With BLYP, we obtain for Cd3S2Te in C2/c a theoretical band gap of 0.00 eV.